First-principles data

Calculations on the Nb_Ti-Mg_Ti associate in rutile TiO2 with DFT-HSE06 (remark: sensitive to the host's soft mode) yield a complex binding energy (positive if bound) for (Mg_Ti–Nb_Ti)[-] from Mg_Ti[2-] + Nb_Ti[+] of 0.05 eV.

With DFT-r2SCAN, we obtain for the Li_i-B_Si associate in diamond cubic Si a complex binding energy (positive if bound) for (B_Si–Li_i)[0] from B_Si[-] + Li_i[+] of 0.48 eV.

Calculations on the V_Zr-W_Hf associate in ordered Hf0.5Zr0.5O2 (space group Pc) (alloy with ordered site occupancy) with DFT-HSE06 (remark: the host may rearrange around W_Hf–v_Zr(+1); the host may rearrange around v_Zr(-1); v_Zr can rearrange into a lower defect; a level of W_Hf–v_Zr may be missing) yield a complex binding energy (positive if bound) for (W_Hf–V_Zr)[+] from W_Hf[2+] + V_Zr[-] of 0.93 eV.

Calculations on the N_O-Hf_Al associate in rhombohedral LaAlO3 (space group R-3c) with DFT-HSE06 yield a complex binding energy (positive if bound) for neutral pair from neutral constituents of 3.84 eV.

Calculations on the O_N-Ge_Si associate in beta-Si3N4 with DFT-HSE06 (remark: the host may rearrange around Ge_Si–O_N(-3); some electrons of Ge_Si–O_N(-3) may be the host's own; the host may rearrange around O_N(-1)) yield a complex binding energy (positive if bound) for (Ge_Si–O_N)[3-] from Ge_Si[2-] + O_N[-] of 0.23 eV.

With DFT-HSE06, we obtain for the Lu_Hf-Ca_Hf associate in monoclinic HfO2 (space group P21/c) (remark: the host may rearrange around Ca_Hf–Lu_Hf(0); the host may rearrange around Ca_Hf(0)) a complex binding energy (positive if bound) for (Ca_Hf–Lu_Hf)[0] from Ca_Hf[0] + Lu_Hf[0] of 0.79 eV.

Calculations on the V_Ga-Li_Zn associate in indium gallium zinc oxide (InGaZnO4) (space group P2/m) (alloy with ordered site occupancy) with DFT-HSE06 (remark: the host may rearrange around Li_Zn–v_Ga(+2); Li_Zn–v_Ga can rearrange into a lower defect; the host may rearrange around v_Ga(0); v_Ga can rearrange into a lower defect) yield a complex binding energy (positive if bound) for (Li_Zn–V_Ga)[2+] from Li_Zn[+] + V_Ga[0] + h⁺ of 2.81 eV.

With DFT-HSE06, we obtain for the Sn_In-Mo_In associate in cubic In2O3 a complex binding energy (positive if bound) for Fermi level at the host's own trapped hole's level of -1.01 eV, a complex binding energy (positive if bound) for EF = Ev + Eg/2 of -0.98 eV, a complex binding energy (positive if bound) for n-type limit, EF = Ec of -0.39 eV and a complex binding energy (positive if bound) for neutral pair from neutral constituents of -0.39 eV.

With DFT-HSE06, we obtain for the H_i-Mg_Al associate in wurtzite AlN (space group P63mc) a complex binding energy (positive if bound) for (Mg_Al–H_i)[+] from Mg_Al[0] + H_i[+] of 0.59 eV, a complex binding energy (positive if bound) for (Mg_Al–H_i)[0] from Mg_Al[-] + H_i[+] of 1.15 eV and a complex binding energy (positive if bound) for (Mg_Al–H_i)[2-] from Mg_Al[-] + H_i[-] of -0.41 eV.

With PBE0, we obtain for the Ga_Zr-Ga_Zr associate in monoclinic ZrO2 a complex binding energy (positive if bound) for (Ga_Zr–Ga_Zr)[0] from Ga_Zr[0] + Ga_Zr[0] of 1.60 eV.

With DFT-HSE06, we obtain for the V_As-C_As associate in zinc-blende BAs (remark: C_As–v_As(0) can rearrange into a lower defect; v_As(0) can rearrange into a lower defect) a complex binding energy (positive if bound) for EF = Ev + Eg/2 of 0.87 eV and a complex binding energy (positive if bound) for neutral pair from neutral constituents of 1.78 eV.

Calculations on the Zr_Sc-F_O associate in cubic Sc2O3 with PBE0 yield a complex binding energy (positive if bound) for (F_O–Zr_Sc)[2+] from F_O[+] + Zr_Sc[+] of -0.50 eV, a complex binding energy (positive if bound) for (F_O–Zr_Sc)[+] from F_O[+] + Zr_Sc[0] of 0.02 eV, a complex binding energy (positive if bound) for (F_O–Zr_Sc)[0] from F_O[+] + Zr_Sc[-] of 0.42 eV, a complex binding energy (positive if bound) for (F_O–Zr_Sc)[-] from F_O[0] + Zr_Sc[-] of 0.20 eV and a complex binding energy (positive if bound) for (F_O–Zr_Sc)[2-] from F_O[-] + Zr_Sc[-] of 0.05 eV.

Calculations on the Zr_Al-Hf_Al associate in corundum (Al2O3) with DFT-HSE06 yield a complex binding energy (positive if bound) for (Hf_Al–Zr_Al)[2+] from Hf_Al[+] + Zr_Al[+] of -0.34 eV, a complex binding energy (positive if bound) for (Hf_Al–Zr_Al)[+] from Hf_Al[+] + Zr_Al[0] of 0.69 eV, a complex binding energy (positive if bound) for (Hf_Al–Zr_Al)[0] from Hf_Al[0] + Zr_Al[0] of 1.63 eV, a complex binding energy (positive if bound) for (Hf_Al–Zr_Al)[-] from Hf_Al[0] + Zr_Al[-] of 2.23 eV and a complex binding energy (positive if bound) for (Hf_Al–Zr_Al)[2-] from Hf_Al[-] + Zr_Al[-] of 1.86 eV.

With DFT-r2SCAN, we obtain for the P_Si-B_Si associate in 4H-SiC a complex binding energy (positive if bound) for (B_Si–P_Si)[0] from B_Si[-] + P_Si[+] of 0.50 eV.

Calculations on the C_O-Al_Ga associate in beta-Ga2O3 with DFT-r2SCAN (remark: Al_Ga–C_O(+2) has rearranged away from the named sites; the host may rearrange around Al_Ga–C_O(+2); the host may rearrange around C_O(+2)) yield a complex binding energy (positive if bound) for (Al_Ga–C_O)[2+] from Al_Ga[0] + C_O[2+] of -0.16 eV.

Calculations on the P_N-C_Ga associate in wurtzite GaN with DFT-HSE06 (remark: C_Ga–P_N(+1) can rearrange into a lower defect; C_Ga–P_N can rearrange into a lower defect) yield a complex binding energy (positive if bound) for (C_Ga–P_N)[+] from C_Ga[+] + P_N[0] of 1.63 eV.

With DFT-r2SCAN, we obtain for the V_Ge-Sb_Ge associate in argutite (GeO2) (remark: the host may rearrange around Sb_Ge–v_Ge(0); the host may rearrange around v_Ge(-1); v_Ge can rearrange into a lower defect) a complex binding energy (positive if bound) for (Sb_Ge–V_Ge)[0] from Sb_Ge[+] + V_Ge[-] of 1.05 eV.

With DFT-r2SCAN, we obtain for the H_i-V_O associate in zircon-type ZrSiO4 a complex binding energy (positive if bound) for (V_O–H_i)[3+] from V_O[2+] + H_i[+] of -0.12 eV, a complex binding energy (positive if bound) for (V_O–H_i)[-] from V_O[0] + H_i[-] of 0.66 eV, a complex binding energy (positive if bound) for (V_O–H_i)[2-] from V_O[-] + H_i[-] of 0.96 eV and a complex binding energy (positive if bound) for (V_O–H_i)[3-] from V_O[2-] + H_i[-] of 0.72 eV.

Calculations on the Si_As-Se_As associate in ZB GaAs with DFT-HSE06 yield a complex binding energy (positive if bound) for p-type limit, EF = Ev of 0.29 eV, a complex binding energy (positive if bound) for EF = Ev + Eg/2 of 0.29 eV, a complex binding energy (positive if bound) for n-type limit, EF = Ec of 0.29 eV and a complex binding energy (positive if bound) for neutral pair from neutral constituents of 1.64 eV.

Calculations on the V_Ga-N_P associate in zinc-blende GaP (space group F-43m) with DFT-HSE06 (remark: N_P–v_Ga can rearrange into a lower defect; v_Ga can rearrange into a lower defect) yield a complex binding energy (positive if bound) for (N_P–V_Ga)[0] from N_P[0] + V_Ga[0] of 0.05 eV, a complex binding energy (positive if bound) for (N_P–V_Ga)[-] from N_P[0] + V_Ga[-] of 0.45 eV, a complex binding energy (positive if bound) for (N_P–V_Ga)[2-] from N_P[0] + V_Ga[2-] of 0.44 eV and a complex binding energy (positive if bound) for (N_P–V_Ga)[3-] from N_P[0] + V_Ga[3-] of 0.51 eV.

Calculations on the V_C-P_C associate in diamond (C) with DFT-r2SCAN yield a complex binding energy (positive if bound) for (P_C–V_C)[+] from P_C[+] + V_C[0] of 3.88 eV, a complex binding energy (positive if bound) for (P_C–V_C)[0] from P_C[+] + V_C[-] of 5.74 eV and a complex binding energy (positive if bound) for (P_C–V_C)[-] from P_C[+] + V_C[2-] of 9.29 eV.

With DFT-HSE06, we obtain for the V_La-Y_La associate in hexagonal La2O3 a complex binding energy (positive if bound) for EF = Ev + Eg/2 of 0.04 eV.

Calculations on the Mg_Si-Mg_Si associate in low quartz (SiO2) with DFT-r2SCAN (remark: Mg_Si–Mg_Si can rearrange into a lower defect) yield a complex binding energy (positive if bound) for (Mg_Si–Mg_Si)[2-] from Mg_Si[-] + Mg_Si[-] of 0.38 eV.

With DFT-HSE06, we obtain for the Zn_Sn-Zn_Sn associate in rutile SnO2 (remark: Zn_Sn–Zn_Sn(-4) may not be converged) a complex binding energy (positive if bound) for n-type limit, EF = Ec of -1.52 eV.

Calculations on the V_Zn-N_Te associate in sphalerite ZnTe with DFT-HSE06 (remark: N_Te–v_Zn(+2) can rearrange into a lower defect; the host may rearrange around N_Te–v_Zn(+2); N_Te–v_Zn can rearrange into a lower defect) yield a complex binding energy (positive if bound) for p-type limit, EF = Ev of 0.63 eV.

Calculations on the V_O-V_O associate in hafnon (HfSiO4) with DFT-HSE06 yield a complex binding energy (positive if bound) for (V_O–V_O)[4-] from V_O[2-] + V_O[2-] of -0.12 eV.

With DFT-HSE06, we obtain for the Hf_Y-Ge_Y associate in C-type Y2O3 a complex binding energy (positive if bound) for Fermi level at the host's own trapped hole's level of -0.08 eV, a complex binding energy (positive if bound) for EF = Ev + Eg/2 of -0.08 eV and a complex binding energy (positive if bound) for neutral pair from neutral constituents of 2.71 eV.

Calculations on the V_Se-P_Se associate in 2H-WSe2 with DFT-HSE06 yield a complex binding energy (positive if bound) for p-type limit, EF = Ev of 0.14 eV, a complex binding energy (positive if bound) for EF = Ev + Eg/2 of 0.02 eV and a complex binding energy (positive if bound) for neutral pair from neutral constituents of 0.14 eV.

Calculations on the H_i-Si_Al associate in zinc-blende AlAs (space group F-43m) with DFT-HSE06 yield a complex binding energy (positive if bound) for p-type limit, EF = Ev of -0.35 eV, a complex binding energy (positive if bound) for EF = Ev + Eg/2 of 0.68 eV, a complex binding energy (positive if bound) for n-type limit, EF = Ec of 0.68 eV and a complex binding energy (positive if bound) for neutral pair from neutral constituents of 2.29 eV.

With DFT-HSE06, we obtain for the Ga_Sn-F_O associate in α-SnO a complex binding energy (positive if bound) for p-type limit, EF = Ev of 0.48 eV, a complex binding energy (positive if bound) for EF = Ev + Eg/2 of 0.45 eV, a complex binding energy (positive if bound) for n-type limit, EF = Ec of 0.45 eV and a complex binding energy (positive if bound) for neutral pair from neutral constituents of 0.83 eV.

With DFT-r2SCAN, we obtain for the V_Mg-Na_Mg associate in magnesium oxide (MgO) (space group Fm-3m) a complex binding energy (positive if bound) for (Na_Mg–V_Mg)[0] from Na_Mg[-] + V_Mg[+] of 0.41 eV, a complex binding energy (positive if bound) for (Na_Mg–V_Mg)[-] from Na_Mg[-] + V_Mg[0] of 0.10 eV, a complex binding energy (positive if bound) for (Na_Mg–V_Mg)[2-] from Na_Mg[-] + V_Mg[-] of -0.32 eV and a complex binding energy (positive if bound) for (Na_Mg–V_Mg)[3-] from Na_Mg[-] + V_Mg[2-] of -0.90 eV.

Calculations on the V_O-Mg_Cu associate in cuprite (Cu2O) with DFT-HSE06 (remark: the host may rearrange around Mg_Cu(-1)) yield a complex binding energy (positive if bound) for n-type limit, EF = Ec of 0.40 eV.